Computed values

BaCaCuTe3 in Cmcm was studied in r2SCAN+rVV10, where its energy above hull equals 70 meV/atom, its cohesive energy equals 3.98 eV/atom, its states at Fermi level equals 0.53 per eV per atom, its unenhanced Sommerfeld coefficient equals 7.56 mJ/(mol K²), its density equals 5.53 g/cm³ and its formation energy with spin-orbit coupling equals -1.304 eV/atom.

Ba1 Ga2 Mg1 Rh1 in No. 123 was studied in r²SCAN, where its energy above hull equals 45 meV/atom, its cohesive energy equals 3.51 eV/atom, its states at Fermi level equals 0.52 per eV per atom, its unenhanced Sommerfeld coefficient equals 6.10 mJ/(mol K²) and its density equals 5.70 g/cm³.

Within r²SCAN, Au1 Cu2 Zn1 in No. 25 is found to have an energy above hull of 29 meV/atom, a cohesive energy of 3.27 eV/atom, a states at Fermi level of 0.28 per eV per atom, an unenhanced Sommerfeld coefficient of 2.60 mJ/(mol K²), a density of 11.93 g/cm³ and a formation energy with spin-orbit coupling of -0.103 eV/atom.

Co3 Ga1 in No. 71 was studied in r²SCAN, where its energy above hull equals 9 meV/atom, its cohesive energy equals 4.34 eV/atom, its states at Fermi level equals 0.60 per eV per atom, its unenhanced Sommerfeld coefficient equals 5.68 mJ/(mol K²) and its density equals 8.88 g/cm³.